KCrW2O8 in P-3m1 by r²SCAN+U => magnetic moment per formula unit 0.00 μB
Cs3Li2PuBr9 in P-3m1 by r²SCAN+rVV10 => net moment 0.00 μB/formula unit
Co3Zn in P4/mmm by DFT-r2SCAN => total magnetic moment 5.21 μB/formula unit
NiF3 in R-3 by r²SCAN+U => magnetic moment per formula unit 1.0 μB
Cs7Rb2AuO in Cmcm by DFT-r2SCAN (remark: the magnetic order is undecided) => total magnetic moment 0.00 μB per formula unit
GdCoSi3 in I4mm by DFT-HSE06 (remark: other calculations of this phase find no net moment) => magnetic moment 6.95 μB/formula unit
CrVF8 in P21/c by r²SCAN+U+rVV10 => magnetic moment 0.00 μB/formula unit
Rb2SiF6 in P-3m1 by DFT-r2SCAN => total spin moment per formula unit 0.00 μB
PbBi2O6 in P-31m by DFT (LDA) => total magnetic moment 0.00 μB per formula unit
Co6GaB2 in Immm by DFT-r2SCAN => net magnetic moment 7.39 μB/formula unit
Ba6Mg11F34 in P-1 by DFT-r2SCAN => magnetic moment 0.00 μB/formula unit
Cs2CaSiO4 in Cmc21 by DFT-r2SCAN => net magnetic moment 0.00 μB per formula unit
Cd2CuP2O8 in P-1 by r²SCAN+D3(BJ)-ATM (remark: other calculations of this phase find no net moment) => magnetic moment per formula unit 1.00 μB
PbCd(CN2)2 in I-42d by r²SCAN+rVV10 => magnetic moment per formula unit 0.00 μB
Ba2HBr2F in P4/nmm by DFT-r2SCAN => total spin moment per formula unit 0.00 μB
NiSO4 in Cmcm by B3LYP (remark: in its own antiferromagnetic order) => magnetic moment 0.00 μB/formula unit
Mo2Br7Cl in Cm by r²SCAN+rVV10 (remark: another spin order may be lower) => total magnetic moment 2.0 μB/formula unit
CaGa4O7 in C2/c by DFT-r2SCAN => total magnetic moment 0.00 μB per formula unit
La13Ir3O24 in R-3 by DFT-HSE06 => net magnetic moment 0.00 μB/formula unit
CaMnSi in P4/nmm by DFT (LDA) (remark: other calculations of this phase find no net moment) => net moment 1.85 μB/formula unit
clinopyroxene CaCoSi2O6 by DFT-PBEsol (remark: other calculations of this phase find no net moment) => total spin moment 3.0 μB per formula unit
C14H14B2CuN2O8S4 in P-1 by r²SCAN+rVV10 => total magnetic moment 1.00 μB per formula unit
K11La9H2O18 in C2/m by DFT-r2SCAN => net moment m per formula unit 0.00 μ_B
BaHfN2 in P4/nmm by DFT-PBEsol => net moment 0.00 μB/formula unit